DFT results

crystal  symmetry  case  functional  result
TiGeSi(010) surface  Fdd2  10.7 Å thick  DFT (LDA)  average nearest-neighbour interatomic distance 2.549 Å; slab thickness between the outermost nuclei 8.784 Å; minimum distance between any two atoms 2.519 Å
TiTaGe$_2$Si$_2$(110) surface  F222  8.4 Å thick  DFT-PBEsol  average nearest-neighbour interatomic distance 2.543 Å; slab thickness between the outermost nuclei 7.682 Å; minimum distance between any two atoms 2.514 Å
YMgGe  P6$_3$/mmc  fixed YAuGe cell  DFT (r2SCAN)  average nearest-neighbour interatomic distance 2.754 Å; average Mg-site bond length (3 nearest neighbors) 2.553 Å
Ga$_6$Te$_2$SSe$_3$  -  ultrathin sheet  DFT-PBE  average nearest-neighbour interatomic distance 2.486 Å; height difference Δz between the highest and lowest atoms 5.024 Å; lattice parameter along the a axis 6.739 Å; average distance between Te and its 3 nearest neighbours 2.674 Å; average distance between S and its 3 nearest neighbours 2.372 Å
InGaSe2  Cm  sheet, 1 layer  r²SCAN+D3(BJ)  average nearest-neighbour interatomic distance 2.511 Å; height difference Δz between the highest and lowest atoms 3.278 Å; lattice parameter along the a axis 3.876 Å; cell length b 10.49 Å
HfTiO$_4$ (hafnium titanate)  C2  (100) surface plane, 7.3 Å thick  DFT-PBEsol  average nearest-neighbour interatomic distance 1.874 Å; slab thickness between the outermost nuclei 6.666 Å; minimum distance between any two atoms 1.791 Å
BN (boron nitride)  P$\bar{6}$m2  (0001) biaxial strain, ε$_∥$ = -4.5%, ε$_⊥$ = 0  rev-vdW-DF2  average nearest-neighbour interatomic distance 1.385 Å; shortest B–neighbor distance in the first coordination shell 1.385 Å; maximum first-shell bond length around boron 1.385 Å
Zr$_4$CN$_3$  Pm$\bar{3}$m  fixed Ti$_4$CN$_3$ cell  DFT-PBEsol  average nearest-neighbour interatomic distance 2.112 Å; average Zr-site bond length (6 nearest neighbors) 2.112 Å